Calculations on tetragonal TlNb$_2$ [I4/mmm] with DFT (LDA) yield an average DOS within approximately ±0.2 eV of the Fermi level of 0.843 states/eV per atom and an average band velocity magnitude at E$_F$ of 3.380 10⁵ m/s.
With r²SCAN+rVV10, we obtain for U(BH4)4 [Cmcm] (remark: has imaginary modes) a softest phonon mode frequency (negative if unstable) of -166 cm^-1 and a max. phonon frequency of 2644 cm^-1.
Calculations on rhombohedral Pb$_4$S$_7$O [R3] with MS2 yield an average DOS within approximately ±0.4 eV of the Fermi level of 0.433 states/eV per atom.
Calculations on Y2Fe2C3 [C2/m] with DFT-r2SCAN yield a stiffness coefficient c$_{11}$ of 184 GPa, a stiffness coefficient c$_{12}$ of 70.1 GPa, a stiffness coefficient c$_{13}$ of 85.9 GPa, a stiffness coefficient c$_{22}$ of 221 GPa, a stiffness coefficient c$_{23}$ of 118 GPa and a stiffness coefficient c$_{33}$ of 269 GPa.
Calculations on tetragonal SnInAuTe$_4$ [I-4] with DFT-PBEsol yield an E$_{form}$ of -0.16 eV/atom.
With DFT-r2SCAN, we obtain for Cu2HgZrSe2Te2 [Fmm2] a unit-cell parameter a of 8.451 Å, a lattice constant b of 8.598 Å, a lattice constant c of 12.01 Å, a theoretical density of 6.331 g cm⁻³, a mean distance to the closest neighbouring atom of 2.528 Å and a shortest Se nearest-neighbour distance of 2.431 Å.
With DFT-PBEsol, we obtain for a thin (100)-oriented layer of TaBa$_2$As$_3$ (about 13 Å thick (on the ordered crystal's own axes)) (remark: doubtful) an average DOS within approximately ±0.2 eV of the Fermi level of 0.307 states/eV per atom.
With DFT-r2SCAN, we obtain for LiLaZn2H8 [P-3] a calculated electronic band gap of 2.95 eV.